r2SCAN+rVV10 run on Sc3SbTe2 (space group Immm), point defect B_{i} finished: E_b of one added B atom = -1.93 eV